Calculated properties

La5SbP4 (C2/m)
functional: r2SCAN+rVV10
unit cell volume: 580.4 Å³
number of formula units Z: 2
volume per atom: 29.02 Å³

HgSc4P4Te (R3m)
functional: PBEsol
unit cell volume (hexagonal axes, Z = 3): 595.4 Å³

Be2KH5 (C2)
functional: r2SCAN
unit cell volume (Z = 2): 175.5 Å³

Al3Ni2Co (P-3m1)
functional: r2SCAN+rVV10
unit cell volume: 69.18 Å³
number of atoms in the cell: 6

HfLa2MgO6 (C2/m)
functional: MACE-MPA-0 (machine-learned potential)
unit cell volume (20 atoms): 267.5 Å³

CrICl (Cm)
functional: r2SCAN+U+rVV10
unit cell volume: 170.3 Å³
number of atoms in the cell: 6
volume per atom: 28.38 Å³

MoWS2Se2 (Pmc21)
functional: PET-OMat-S+D3(BJ) (machine-learned potential)
unit cell volume: 225.7 Å³
number of formula units Z: 2

Ga3InP4 (Amm2)
functional: r2SCAN
unit cell volume: 364.2 Å³
number of formula units Z: 2
volume per atom: 22.76 Å³

Ti3Hf2N5 (Immm)
functional: PBE
unit cell volume (20 atoms): 209.3 Å³
volume per atom: 10.46 Å³

barium manganese trioxide (BaMnO3) (P63mc)
functional: revTPSS
unit cell volume (10 atoms): 134.2 Å³

NiUSb2 (P4/nmm)
functional: PET-OMat-S (machine-learned potential)
remark: not the ground state
unit cell volume: 172.8 Å³
number of formula units Z: 2

c-boron monophosphide
functional: AM05
unit cell volume (8 atoms): 94.13 Å³
volume per atom: 11.77 Å³

Al2BN3 (P21)
functional: r2SCAN
unit cell volume (24 atoms): 236.4 Å³

NaBGeO4 (I-4)
functional: PBEsol
unit cell volume (Z = 2): 160.6 Å³
volume per atom: 11.47 Å³

InBa (Pm-3m)
functional: PBE
unit cell volume (Z = 1): 78.26 Å³

Al2W3Zr3C4 (P-3m1)
functional: PET-OMat-S (machine-learned potential)
unit cell volume (Z = 1): 167.5 Å³

dicopper oxide (Cu2O) (Pn-3m)
functional: r2SCAN
unit cell volume: 76.55 Å³
number of atoms in the cell: 6

Ti2WRuO8 (Cm)
functional: PET-MAD-S 1.6 (machine-learned potential)
unit cell volume: 291.2 Å³
number of formula units Z: 2
volume per atom: 12.13 Å³

Pt2ZrSe4Te2 (P-3m1)
functional: r2SCAN+rVV10
unit cell volume: 217.2 Å³
number of atoms in the cell: 9

zinc silicon nitride (ZnSiN2) (R3m)
functional: r2SCAN
unit cell volume (hexagonal axes): 125.8 Å³
number of atoms in the cell: 12
volume per atom: 10.48 Å³

Mg4SiGeO8 (P3m1)
functional: LDA
unit cell volume: 146.4 Å³
number of formula units Z: 1

TiHf3N4 (R-3m)
functional: PBEsol
unit cell volume (hexagonal axes): 261.6 Å³
number of atoms in the cell: 24

ZrHfSi2O8 (Pmmm)
functional: optB88-vdW
unit cell volume (12 atoms): 127.1 Å³

MgCuW2O8 (P2)
functional: PET-OMat-S (machine-learned potential)
unit cell volume: 137.2 Å³
number of atoms in the cell: 12

TaMnSr2O6 (C2/m)
functional: r2SCAN+U
unit cell volume: 500.8 Å³
number of formula units Z: 4

kalsilite-type FeKSiO4
functional: r2SCAN+U
unit cell volume (14 atoms): 215.0 Å³

CuPd3 (I4/mmm)
functional: PBE
unit cell volume (Z = 2): 118.1 Å³
volume per atom: 14.76 Å³

InMg2CuS4 (I-42m)
functional: r2SCAN+rVV10
unit cell volume: 347.4 Å³
number of atoms in the cell: 16
volume per atom: 21.71 Å³

barium metagermanate (BaGeO3) (P212121)
functional: HSE06
unit cell volume: 344.2 Å³
number of formula units Z: 4

LiMgPt2Sb2 (R3m)
functional: r2SCAN
unit cell volume (hexagonal axes): 361.6 Å³
number of formula units Z: 3

Cd2Hg2Se3S (Pm)
functional: r2SCAN
unit cell volume: 227.1 Å³
number of atoms in the cell: 8
volume per atom: 28.38 Å³

Fe4CoGa (P4/mmm)
functional: PBEsol
unit cell volume (6 atoms): 67.59 Å³